Simulation summary

Q: What does r2SCAN give for paired Mn-on-Zn and Zn-on-Mn antisites in CMn3Zn (Pm-3m, #221) (charge: 0)?
A: The formation energy of a close antisite pair is 1.30 eV.

Q: What does PBEsol give for CuAgIn2Se2Te2 (P1) (+0.75% shear strain between [010] and [100]) (remark: without LO-TO splitting)?
A: The highest Γ-point phonon frequency is 201 1/cm.

Task: estimate the PBEsol result for Ge2InMgPd8Pt2 (I4/mmm, #139) (+1.2% biaxial strain parallel to (001)).
Answer: volume per atom 15.8 Å3/atom

Q: What does r2SCAN+rVV10 give for Cl6HgRuTl (C2, #5)?
A: The Tl 6s PDOS per atom integrated over occupied states is 2.0, the Tl 6s-band center vs. VBM (occupied states) is -3.94 eV, the Tl 6p PDOS per atom integrated over occupied states is 0.8, the Hg 5d PDOS per atom integrated over occupied states is 10, the Hg 5d-band center vs. VBM (occupied states) is -6.47 eV and the Ru 4d PDOS per atom integrated over occupied states is 6.5.

Q: What does r2SCAN shifted to the HSE06 gap give for BeLi2Se4Si (I-4, #82)?
A: The long-wavelength limit of the optical refractive index n∞ is 2.27, the optical permittivity ε_opt is 5.14, the RI at 589 nm is 2.37, the long-wavelength refractive-index anisotropy is 0.012, the optical birefringence at 589 nm is 0.020 and the reciprocal dispersive power is 18.

Task: estimate the HSE06 result for Cu2NiSe4 (P-1, #2).
Answer: calculated bandgap 0.00 eV

Q: What does r2SCAN+U+rVV10 give for Fe2SbCl8 (C2/m)?
A: The conduction-band effective mass at 27° from the c axis is 2.3 m₀, the electron effective mass along b is 5.0 m₀ and the electron effective mass me* at 6° to [101] is 13 m₀.

Q: What does r2SCAN give for MnSiTb (Pnma, #62)?
A: The imaginary part of the interband dielectric function at 0.5 eV is 40, the imaginary part of the interband dielectric function at 0.75 eV is 26, the imaginary part of the interband dielectric function at 1 eV is 23, the imaginary part of the interband dielectric function at 1.25 eV is 25, the imaginary part of the interband dielectric function at 1.5 eV is 24 and the imaginary part of the interband dielectric function at 2 eV is 14.